When titanium osmium oxide (TiOs3O8) in Immm, #71 is calculated with DFT-r2SCAN (remark: the magnetic order is undecided), the total magnetic moment is 0.47 μB/formula unit.
When D022 Mn3Ga in I4/mmm, #139 is calculated with DFT-PBEsol, the total magnetic moment is 1.60 μB/formula unit.
We ran LDA+U+SOC on Cs2SrMnI2Br4 in I4/mmm (remark: another spin order may be lower) and found that its total magnetic moment is 5.0 μB/formula unit.
When Mn2Fe6GeAs7 in Pm, #6 is calculated with DFT-r2SCAN, the total magnetic moment is 2.93 μB/formula unit.
When the Au-Ni compound AuNi5 in Cmmm, #65 is calculated with PBEsol+SOC, the total magnetic moment is 2.72 μB/formula unit.
When Mn4Te3S in Cmcm is calculated with r2SCAN+rVV10, the total magnetic moment is 0.00 μB/formula unit.
We ran DFT (LDA) on nickel indium silicide (Ni6InSi) in P4/mmm, #123 and found that its total magnetic moment is 0.00 μB/formula unit.
We ran DFT-r2SCAN on rubidium protactinium tantalum oxide (Rb2PaTaO6) in P63/mmc, #194 and found that its total magnetic moment is 0.00 μB/formula unit.
We ran r2SCAN+rVV10 on Sb3S4Cl in P21/m, #11 and found that its total magnetic moment is 0.00 μB/formula unit.
We ran DFT-r2SCAN on cubic perovskite RbTaO3 and found that its total magnetic moment is 0.00 μB/formula unit.
When UNI in P4/nmm, #129 is calculated with HSE06+D3(BJ), the total magnetic moment is 2.00 μB/formula unit.
When Rb3CdNp2O9 in P3m1 is calculated with r2SCAN+U, the total magnetic moment is 0.00 μB/formula unit.